{"compound": "AlLa2Ge3", "space_group": "Pmm2, No. 25", "method": "DFT-r2SCAN", "energy above the ground-state hull [meV/atom]": 54, "cohesive energy of the solid [eV per atom]": 4.58, "electronic DOS g(EF) [per eV per atom]": 0.55, "band-structure Sommerfeld coefficient γ_band [mJ/(mol K²)]": 7.74, "ρ_calc [g cm⁻³]": 6.06}
{"compound": "Sn3Ca3Sr4N2", "space_group": "Cmmm, No. 65", "method": "DFT-r2SCAN", "energy above the ground-state hull [meV/atom]": 2, "cohesive energy of the solid [eV per atom]": 3.60, "electronic DOS g(EF) [per eV per atom]": 0.07, "band-structure Sommerfeld coefficient γ_band [mJ/(mol K²)]": 1.9, "ρ_calc [g cm⁻³]": 4.40, "formation energy with SOC [eV per atom]": -0.871}
{"compound": "SrRhAl9", "space_group": "P63/mmc", "method": "DFT-r2SCAN", "energy above the ground-state hull [meV/atom]": 4, "cohesive energy of the solid [eV per atom]": 3.97, "electronic DOS g(EF) [per eV per atom]": 0.36, "band-structure Sommerfeld coefficient γ_band [mJ/(mol K²)]": 9.3, "ρ_calc [g cm⁻³]": 3.54}
{"compound": "Ba4In3", "space_group": "C2/c", "method": "DFT-r2SCAN", "energy above the ground-state hull [meV/atom]": 89, "cohesive energy of the solid [eV per atom]": 2.62, "electronic DOS g(EF) [per eV per atom]": 0.84, "band-structure Sommerfeld coefficient γ_band [mJ/(mol K²)]": 13.93, "ρ_calc [g cm⁻³]": 5.25}
{"compound": "spinel Rh2CuS4", "space_group": "Fd-3m, No. 227", "method": "DFT-r2SCAN", "energy above the ground-state hull [meV/atom]": 0.0, "cohesive energy of the solid [eV per atom]": 4.38, "electronic DOS g(EF) [per eV per atom]": 0.75, "band-structure Sommerfeld coefficient γ_band [mJ/(mol K²)]": 12.39, "ρ_calc [g cm⁻³]": 5.60, "observed": "density 5.48 g/cm³ (cuprorhodisite)"}
{"compound": "Bi5Pd3Ca2", "space_group": "Cmc21, No. 36", "method": "r²SCAN+rVV10", "energy above the ground-state hull [meV/atom]": 49, "cohesive energy of the solid [eV per atom]": 3.58, "electronic DOS g(EF) [per eV per atom]": 0.36, "band-structure Sommerfeld coefficient γ_band [mJ/(mol K²)]": 8.4, "ρ_calc [g cm⁻³]": 9.66, "formation energy with SOC [eV per atom]": -0.495}
{"compound": "SnSb11", "space_group": "P3m1", "method": "r²SCAN+rVV10", "energy above the ground-state hull [meV/atom]": 6, "cohesive energy of the solid [eV per atom]": 2.85, "electronic DOS g(EF) [per eV per atom]": 0.25, "band-structure Sommerfeld coefficient γ_band [mJ/(mol K²)]": 7.1, "ρ_calc [g cm⁻³]": 6.63, "formation energy with SOC [eV per atom]": 0.005}
{"compound": "GaCr2N", "space_group": "P63/mmc, No. 194", "method": "DFT-r2SCAN", "energy above the ground-state hull [meV/atom]": 32, "cohesive energy of the solid [eV per atom]": 4.11, "electronic DOS g(EF) [per eV per atom]": 0.48, "band-structure Sommerfeld coefficient γ_band [mJ/(mol K²)]": 4.52, "ρ_calc [g cm⁻³]": 6.70, "observed": "density 6.82 g/cm³ (hexagonal, calculated from lattice parameters)"}
{"compound": "TiFe14Al", "space_group": "Cmmm", "method": "DFT-r2SCAN", "energy above the ground-state hull [meV/atom]": 16, "cohesive energy of the solid [eV per atom]": 4.68, "electronic DOS g(EF) [per eV per atom]": 0.53, "band-structure Sommerfeld coefficient γ_band [mJ/(mol K²)]": 20.0, "ρ_calc [g cm⁻³]": 7.40}
{"compound": "Fe6ZnGe", "space_group": "P-6m2", "method": "DFT-r2SCAN", "energy above the ground-state hull [meV/atom]": 45, "cohesive energy of the solid [eV per atom]": 4.18, "electronic DOS g(EF) [per eV per atom]": 0.53, "band-structure Sommerfeld coefficient γ_band [mJ/(mol K²)]": 9.92, "ρ_calc [g cm⁻³]": 8.06}
{"compound": "Au3PdLa2Ge4", "space_group": "P4mm, No. 99", "method": "DFT-r2SCAN", "energy above the ground-state hull [meV/atom]": 0.0, "cohesive energy of the solid [eV per atom]": 4.50, "electronic DOS g(EF) [per eV per atom]": 0.39, "band-structure Sommerfeld coefficient γ_band [mJ/(mol K²)]": 9.1, "ρ_calc [g cm⁻³]": 10.2, "formation energy with SOC [eV per atom]": -0.735}
{"compound": "AlPt6Mo", "space_group": "P4/mmm, No. 123", "method": "DFT-r2SCAN", "energy above the ground-state hull [meV/atom]": 56, "cohesive energy of the solid [eV per atom]": 5.88, "electronic DOS g(EF) [per eV per atom]": 0.52, "band-structure Sommerfeld coefficient γ_band [mJ/(mol K²)]": 9.84, "ρ_calc [g cm⁻³]": 17.83, "formation energy with SOC [eV per atom]": -0.452}
{"compound": "Sn6Ti5Hf5", "space_group": "Amm2, No. 38", "method": "DFT-r2SCAN", "energy above the ground-state hull [meV/atom]": 0.0, "cohesive energy of the solid [eV per atom]": 5.14, "electronic DOS g(EF) [per eV per atom]": 0.58, "band-structure Sommerfeld coefficient γ_band [mJ/(mol K²)]": 22.1, "ρ_calc [g cm⁻³]": 9.49, "formation energy with SOC [eV per atom]": -0.467}
{"compound": "Hf3Ti3NiSb2", "space_group": "P-62m", "method": "DFT-r2SCAN", "energy above the ground-state hull [meV/atom]": 0.0, "cohesive energy of the solid [eV per atom]": 5.29, "electronic DOS g(EF) [per eV per atom]": 0.67, "band-structure Sommerfeld coefficient γ_band [mJ/(mol K²)]": 14.13, "ρ_calc [g cm⁻³]": 9.53, "formation energy with SOC [eV per atom]": -0.528}
{"compound": "Al2Pt2NiCoTi2", "space_group": "P-4m2, No. 115", "method": "DFT-r2SCAN", "energy above the ground-state hull [meV/atom]": 0.0, "cohesive energy of the solid [eV per atom]": 5.52, "electronic DOS g(EF) [per eV per atom]": 0.45, "band-structure Sommerfeld coefficient γ_band [mJ/(mol K²)]": 8.40, "ρ_calc [g cm⁻³]": 9.80, "formation energy with SOC [eV per atom]": -0.855}
{"compound": "Tc4LuGe2", "space_group": "Cmmm, No. 65", "method": "DFT-r2SCAN", "energy above the ground-state hull [meV/atom]": 0.0, "cohesive energy of the solid [eV per atom]": 5.69, "electronic DOS g(EF) [per eV per atom]": 0.75, "band-structure Sommerfeld coefficient γ_band [mJ/(mol K²)]": 12.39, "ρ_calc [g cm⁻³]": 10.07}